Simulation summary

We ran RPA@r²SCAN on IrRu3 in P63/mmc and found that its mixing energy relative to Ru and Ir in the P63/mmc structure is -85.11 meV atom⁻¹.